{"formula": "baddeleyite-type hafnia", "case": "Nb_Hf–H_i", "xc": "r²SCAN", "E_bind (Nb_Hf^• + H_i^• -> (Nb_Hf-H_i)^••, energy cost of separating the pair) [eV]": -0.14, "E_bind (Nb_Hf^× + H_i^• -> (Nb_Hf-H_i)^•, energy cost of separating the pair) [eV]": 0.07, "E_bind (Nb_Hf^• + H_i′ -> (Nb_Hf-H_i)^×, energy cost of separating the pair) [eV]": 0.83, "E_bind (Nb_Hf^× + H_i′ -> (Nb_Hf-H_i)′, energy cost of separating the pair) [eV]": 0.38, "E_bind (Nb_Hf′ + H_i′ -> (Nb_Hf-H_i)′′, energy cost of separating the pair) [eV]": -0.12}